DFT results

We ran r2SCAN on Y2Ni4ZnSi3 (P-4m2, tetragonal) and found that its states at the Fermi level is 0.55 per eV per atom.
When Pt9Ga2Sn (P4/mmm, tetragonal) is calculated with r2SCAN, the states at the Fermi level is 0.51 per eV per atom.
When BaRh6B4 (P6/mmm, hexagonal) is calculated with r2SCAN, the states at the Fermi level is 0.26 per eV per atom.
We ran r2SCAN on WMo4Al (C2/m, monoclinic) and found that its states at the Fermi level is 0.50 per eV per atom.